rhombohedral RbO3I [R3m] by r²SCAN -> unit-cell volume (hexagonal axes) 281.0 Å³, number of atoms in the cell 15
orthorhombic CaLa7Zn2 [Amm2] by r²SCAN -> unit-cell volume (20 atoms) 671.3 Å³
orthorhombic CuInZrTe2S [Cmcm] by r²SCAN -> unit-cell volume (Z = 4) 600.7 Å³
VWO4 [Pmn21] by HISS (remark: doubtful: it relaxed to a cell whose proportions differ from the given one's by over 8%) -> unit-cell volume (Z = 2) 142.8 Å³
orthorhombic Ca2YCu4Ge4 [Immm] by r²SCAN -> unit-cell volume (Z = 2) 391.2 Å³
rhombohedral KYH4 [R-3m] by r²SCAN -> unit-cell volume (hexagonal axes) 282.8 Å³, number of atoms in the cell 18
trigonal CrSn3P4 [P-3] by r²SCAN+rVV10 -> unit-cell volume (32 atoms) 681.6 Å³
MgCr5S8 [F-43m] by r²SCAN-L -> unit-cell volume 1031 Å³, number of formula units Z 4, volume per atom 18.41 Å³
monoclinic Ag8ZnAl2 [C2/m] by r²SCAN -> unit-cell volume 363.7 Å³, number of atoms in the cell 22, volume per atom 16.53 Å³
Zn2BiBr [R3m] by PBE+D3(BJ) -> unit-cell volume (hexagonal axes) 365.2 Å³, number of atoms in the cell 12, volume per atom 30.43 Å³
tetragonal In3PBi2 [P4/mmm] by PET-MAD-S 1.6 (machine-learned potential) -> unit-cell volume 155.5 Å³, number of atoms in the cell 6
orthorhombic RbInMo2O8 [Pnma] by r²SCAN -> unit-cell volume (48 atoms) 801.1 Å³